ScHf2AuN (P4/mmm)
functional: r2SCAN
electric field gradient Vzz at N: 0.25 ×10²¹ V/m²
EFG asymmetry parameter η at the N site: 0.00
magnitude of CQ(N): 0.126 MHz
N NQR frequency ν_NQR (highest line): 0.094 MHz

Ga6AlAsSb6 (Imm2), neutral Al-on-Sb antisite (site 2 of 3), 28-atom cell, from the pure elements
functional: r²SCAN+D4
remark: doubtful: it includes the strain energy of another functional's geometry
E_f: 1.7 eV

tetragonal BaS2 (barium disulfide) (I4/mcm)
functional: r²SCAN+rVV10
me*: 0.64 m₀

V(110) on PbF2(111) (fluorite structure)
functional: r²SCAN+rVV10 with HSE06 band edges
n-type Schottky barrier: 2.19 eV

rhombohedral Cd2Ga2Se5 (R3m)
functional: r²SCAN+rVV10
mass density: 5.56 g/cm3
E_hull (compound itself excluded from the hull): 184 meV/atom
cohesive energy: 3.02 eV atom⁻¹
density of states at the Fermi level: 0.15 per eV per atom

monoclinic C2H10Cr2N2O7 (C2/c)
functional: r²SCAN+U+rVV10
elastic tensor component C46: 1.2 GPa

monoclinic Mg3Hf2ZrN6 (C2/m), electrons
functional: r²SCAN + spin-orbit coupling
thermoelectric power at room temperature and a carrier density of 1e+18 cm⁻³: -493 uV/K
thermoelectric power at room temperature and a carrier density of 1e+19 cm⁻³: -297 uV/K
thermoelectric power at room temperature and a carrier density of 1e+20 cm⁻³: -123 uV/K
thermoelectric power at room temperature and a carrier density of 1e+21 cm⁻³: -32 uV/K

rhombohedral TlAg2InCl6 (R3)
functional: r²SCAN+rVV10
mean Bader atomic volume of thallium: 30.9 Å³
mean Bader atomic volume of silver: 19.6 Å³
mean Bader atomic volume of indium: 13.7 Å³
mean Bader atomic volume of chlorine: 28.8 Å³